With r2SCAN+rVV10, we obtain for 2H-vanadium diselenide a net magnetic moment per formula unit of 0.00 μB.